Simulation summary

With PBEsol, we obtain for ordered Sn₀.₂₅Si₀.₇₅ [No. 156] a unit cell volume (4 atoms) of 93.07 Å³.

With RPBE, we obtain for GaAlO3 [R3m] a unit cell volume (hexagonal axes) of 151.3 Å³ and a number of formula units Z of 3.

With rigid-ion Morse (force field), we obtain for Ba₂SrSn₃O₉ [No. 123] a unit cell volume of 207.7 Å³ and a number of atoms in the cell of 15.

With PBEsol, we obtain for VCrGeC [No. 164] a unit cell volume (8 atoms) of 89.44 Å³.

Calculations on Cu2NiAl2B2 [Cmmm] with SevenNet-l3i5 (machine-learned potential) yield a unit cell volume (14 atoms) of 150.5 Å³.

Calculations on Ca₄AsNbS₈ [No. 12] with PBE yield a unit cell volume of 660.5 Å³, a number of formula units Z of 2 and a volume per atom of 23.59 Å³.

Calculations on RuPt₄NiAl₄ [No. 38] with r²SCAN yield a unit cell volume of 292.8 Å³ and a number of formula units Z of 2.

Calculations on LaCuAu₂ [No. 139] with r²SCAN yield a unit cell volume of 172.1 Å³ and a number of formula units Z of 2.

Calculations on Sc3B5As4P4 [Pm] with PET-OMat-S (machine-learned potential) yield a unit cell volume of 276.1 Å³ and a number of atoms in the cell of 16.

Calculations on CdPI [No. 63] with r2SCAN+D3(BJ) yield a unit cell volume (12 atoms) of 372.0 Å³.

With HSE06, we obtain for HgCdSe₂ [No. 8] a unit cell volume of 467.7 Å³ and a number of formula units Z of 4.

With HSE06, we obtain for Cs₃P₇ [No. 76] a unit cell volume (Z = 4) of 1422 Å³.

Calculations on BaSiSe3 [C2/m] with WC yield a unit cell volume of 557.2 Å³ and a number of formula units Z of 4.

With r²SCAN, we obtain for ScLu₂AlO₆ [No. 12] a unit cell volume (20 atoms) of 222.4 Å³.

With PBE, we obtain for NaScSe₂ [No. 227] a unit cell volume (64 atoms) of 1481 Å³.

With bond-order (force field), we obtain for Cd₅ZnTe₆ [No. 157] a unit cell volume (Z = 1) of 394.3 Å³.